r2SCAN+rVV10 predicts that Ca3SiO4Br2 (No. 2) has a total magnetic moment of 0.00 μB per formula unit.
SCAN+rVV10 predicts that the Lu-Mn-Sn compound LuMn2Sn2 (No. 139) (remark: not the ground state) has a total magnetic moment of 7.75 μB per formula unit.
PBE+U gives the manganese aluminum oxide MnAl4O7 (No. 15) a total magnetic moment of 0.00 μB per formula unit.
r²SCAN predicts that the Ba-Sr-In compound BaSr3In2 (No. 26) has a total magnetic moment of 0.00 μB per formula unit.
r²SCAN gives the titanium beryllium silicide Ti2Be3Si (No. 166) a total magnetic moment of 0.00 μB per formula unit.
r2SCAN+rVV10 predicts that SrAl2Sb2O7 (R32) has a total magnetic moment of 0.00 μB per formula unit.
r²SCAN gives the titanium indium oxide Ti3InO (No. 63) a total magnetic moment of 0.00 μB per formula unit.
HSE06 predicts that WFe4 (I4/mmm) (remark: another spin order may be lower) has a total magnetic moment of 10.42 μB per formula unit.
r²SCAN gives Ac3CuGeO7 (No. 173) a total magnetic moment of 0.00 μB per formula unit.
PBE gives CuCrAsBr (R3m) (remark: another spin order may be lower) a total magnetic moment of 3.0 μB per formula unit.
r2SCAN+rVV10 predicts that the Sr-La-Pd compound SrLaPd (No. 62) has a total magnetic moment of 0.00 μB per formula unit.
r²SCAN predicts that the yttrium bismuth gallium oxide Y2Bi5Ga2O11 (No. 39) has a total magnetic moment of 0.00 μB per formula unit.